Calculated properties

TlTa(AsO4)2 (P-3m1) by r²SCAN => unit cell volume (Z = 1) 204.6 Å³
Gd2OS2 (P2_1/c) by PBE+U => conventional cell volume (20 atoms) 406.4 Å³
ZnV2N4 (Fd-3m) by rev-vdW-DF2+U => volume of the unit cell 566.7 Å³, number of atoms in the cell 56, volume per atom 10.12 Å³
CaZn3O4 (Amm2) by r²SCAN => cell volume 200.0 Å³, number of formula units Z 2
La4Te2Cl3 (P-3m1) by r²SCAN+rVV10 => volume of the conventional unit cell 272.6 Å³, number of atoms in the cell 9
YVO3 (Pm-3m) by GGA-PBEsol => unit cell volume 53.59 Å³, number of formula units Z 1, volume per atom 10.72 Å³
NaScO2 (P6_3/mmc) by MACE-MPA-0 (machine-learned potential) => unit cell volume (Z = 2) 98.19 Å³, volume per atom 12.27 Å³
ordered CdS0.5Se0.5 (P-6m2) by GGA-PBEsol => unit cell volume 85.55 Å³, number of atoms in the cell 4
YPd2B2C (I4/mmm) by PET-OMat-S (machine-learned potential) => volume of the conventional unit cell (Z = 2) 153.3 Å³
MoTeSe (C2/m) by PET-MAD-S 1.6+D3(BJ) (machine-learned potential) => cell volume (24 atoms) 556.2 Å³
Ra2YPO6 (Fm-3m) by PET-MAD-S 1.6 (machine-learned potential) => unit cell volume 543.0 Å³, number of formula units Z 4
ordered SnI1.5Br0.5 (P2_1/m) by r²SCAN+rVV10 => cell volume 452.6 Å³, number of atoms in the cell 12